First-principles data

crystal & symmetry & theory & remark & result \\
\hline
AcBr3 & P63/m & r2SCAN+rVV10 & - & volume of the conventional unit cell 266.2 Å³; number of formula units Z 2; volume per atom 33.28 Å³ \\
NaPSe3 & C2/m & HSE06 hybrid DFT & - & volume of the conventional unit cell 553.6 Å³; number of formula units Z 4 \\
B2 YZn & #221 & DFT (PBE) & - & volume of the conventional unit cell (2 atoms) 45.88 Å³ \\
Ti3AuN & Pm-3m, cubic & revTPSS & - & volume of the conventional unit cell (Z = 1) 69.15 Å³ \\
Co$_{8}$Ni$_{3}$Cu$_{3}$ & #187 & r2SCAN meta-GGA & - & volume of the conventional unit cell (Z = 1) 151.3 Å³; volume per atom 10.81 Å³ \\
Cu$_{2}$Zn$_{5}$BeAl$_{2}$Se$_{4}$S$_{6}$ & #5 & HSE06 hybrid DFT & - & volume of the conventional unit cell (40 atoms) 800.8 Å³ \\
C$_{16}$H$_{4}$F$_{6}$P$_{2}$Te$_{2}$ & #2 & HSE06+D3(BJ) & - & volume of the conventional unit cell (30 atoms) 399.2 Å³ \\
CoPd$_{2}$Ni$_{9}$ & #123 & r2SCAN meta-GGA & - & volume of the conventional unit cell 136.7 Å³; number of atoms in the cell 12; volume per atom 11.39 Å³ \\
ScZrGe$_{4}$ & #38 & r2SCAN meta-GGA & - & volume of the conventional unit cell (Z = 2) 219.7 Å³ \\
RhRu & #221 & HSE06 hybrid DFT & doubtful & volume of the conventional unit cell (Z = 1) 30.43 Å³ \\
La$_{2}$RuAgC & #123 & r2SCAN meta-GGA & - & volume of the conventional unit cell 112.0 Å³; number of atoms in the cell 5 \\
HgZn4Se4Te & Imm2 & DFT (PBE) & - & volume of the conventional unit cell 521.9 Å³; number of formula units Z 2 \\
VFe$_{6}$Al$_{5}$ & #12 & r2SCAN meta-GGA & - & volume of the conventional unit cell (Z = 2) 291.8 Å³ \\
CsCrSe$_{2}$ & #160 & PET-OMat-S (machine-learned potential) & - & volume of the conventional unit cell (hexagonal axes) 322.1 Å³; number of atoms in the cell 12; volume per atom 26.84 Å³ \\
ScTi$_{2}$ & #191 & r2SCAN meta-GGA & - & volume of the conventional unit cell 58.35 Å³; number of formula units Z 1 \\
Fe$_{12}$Pt$_{3}$Pd & #139 & EAM (force field) & - & volume of the conventional unit cell 387.3 Å³; number of atoms in the cell 32 \\
Rb$_{2}$NaCe$_{3}$S$_{6}$ & #12 & SOGGA11 & - & volume of the conventional unit cell (Z = 2) 710.0 Å³ \\
LaCu2Si2 & I4/mmm & PET-MAD-S 1.6 (machine-learned potential) & - & volume of the conventional unit cell 169.0 Å³; number of atoms in the cell 10 \\
MgIn$_{12}$Bi$_{7}$ & #148 & r2SCAN+rVV10 & - & volume of the conventional unit cell (hexagonal axes) 1729 Å³; number of formula units Z 3 \\
In$_{2}$ScAlN$_{4}$ & #6 & DFT (PBEsol) & - & volume of the conventional unit cell 110.6 Å³; number of formula units Z 1 \\
chalcopyrite magnesium germanium phosphide & - & HSE06+D3 & - & volume of the conventional unit cell (Z = 4) 339.4 Å³ \\
ZnFeGaO$_{4}$ & #74 & r2SCAN+U & - & volume of the conventional unit cell 295.7 Å³; number of formula units Z 4 \\
Sc$_{3}$Ga$_{3}$Al$_{2}$O$_{12}$ & #230 & r2SCAN meta-GGA & - & volume of the conventional unit cell 1654 Å³; number of formula units Z 8; volume per atom 10.34 Å³ \\
BaSnS$_{3}$ & #12 & vdW-DF-cx & - & volume of the conventional unit cell 508.0 Å³; number of atoms in the cell 20 \\
Y$_{3}$Sc$_{2}$AlIn$_{2}$N$_{8}$ & #10 & r2SCAN meta-GGA & - & volume of the conventional unit cell (16 atoms) 202.3 Å³ \\
YScAl$_{2}$N$_{4}$ & #119 & DFT-LDA & - & volume of the conventional unit cell 170.1 Å³; number of atoms in the cell 16 \\
CdPbTeO$_{6}$ & #149 & BEEF-vdW & - & volume of the conventional unit cell 129.0 Å³; number of atoms in the cell 9; volume per atom 14.33 Å³ \\
ScGaO$_{3}$ & #155 & DFT (PBE) & - & volume of the conventional unit cell (hexagonal axes) 331.8 Å³; number of formula units Z 6 \\
Pd$_{3}$Te$_{2}$ & #63 & rev-vdW-DF2 & - & volume of the conventional unit cell (20 atoms) 396.2 Å³ \\
MnP-type vanadium monosulfide & - & DFT (PBEsol) & - & volume of the conventional unit cell 103.9 Å³; number of atoms in the cell 8 \\
Ge$_{5}$Sn & #189 & DFT (PBE) & - & volume of the conventional unit cell (12 atoms) 309.1 Å³ \\
Ag3Zn6Ga2BO12 & I222 & DFT (PBEsol) & - & volume of the conventional unit cell (Z = 2) 565.8 Å³ \\